Computed values

SrRu3O9 [P21/m], at 300 K / r²SCAN / a-axis lattice thermal conductivity 5.5 W m⁻¹ K⁻¹ / b-axis lattice thermal conductivity 9.4 W m⁻¹ K⁻¹ / lattice thermal conductivity κ_l in the c direction 5.5 W m⁻¹ K⁻¹